DFT results

With r2SCAN, we obtain for SrPd<sub>4</sub>CuSb<sub>2</sub> [#166] a lightness (L*) of 79, a color coordinate a* of -5, a b* value of 9 and a metric chroma C*<sub>ab</sub> of 10.
With r2SCAN, we obtain for the (11-20) surface of AlSiCN [P3m1] (ending in AlSiCN over AlSiCN) a surface energy of 2.6 J m-2.
With r²SCAN+rVV10, we obtain for PdSiSe<sub>3</sub> [#12] (absolute temperature 600 K) a phononic part of the thermal conductivity for heat flow along the crystallographic a axis of 0.51 W m⁻¹ K⁻¹, a κ<sub>L</sub> along b of 10 W m⁻¹ K⁻¹ and a κ<sub>ph</sub> ∥ c of 0.63 W m⁻¹ K⁻¹.
With r²SCAN with HSE06 band edges, we obtain for Co at the Si position in 9R perovskite BaSiO<sub>3</sub> (Wyckoff 6c, x = 0, y = 0, z = 0.38, in the chemical potential limit that most favors the defect) (remark: Its formation energy is below zero at every Fermi level, so either the crystal takes up this defect in bulk, or a competing phase that would limit it isn't listed) a defect formation energy of the 0 charge state for E<sub>F</sub> at the valence band edge of -0.76 eV, a defect formation energy of the -1 charge state for E<sub>F</sub> at the valence band edge of 0.24 eV, a defect formation energy of the -2 charge state for E<sub>F</sub> at the valence band edge of 2.87 eV and a defect formation energy of the -3 charge state for E<sub>F</sub> at the valence band edge of 7.45 eV.
Calculations on Co–Hf–Nb glass (78 at.% Co, 14 at.% Hf and 8 at.% Nb) with r2SCAN (remark: a learned potential made the glass) yield a volumetric mass density of 10.2 g/cm³.
With r2SCAN, we obtain for EuCu9Sn4 [I4/mcm] a magnetization of 0.36 T and a spin polarization ratio at the Fermi level of 17 %.
With r²SCAN+U, we obtain for Cr<sub>2</sub>O<sub>2</sub>(BO<sub>3</sub>) [#15] an incompressibility of 221 GPa.
With r2SCAN, we obtain for Y2AgAl [Fm-3m] a plasma energy ħω_p of 3.11 eV, a root mean square (RMS) electron velocity on the Fermi surface of 3.95 ×10⁵ m/s and a ρ<sub>0λ</sub> product of 20.7 ×10⁻¹⁶ Ω m².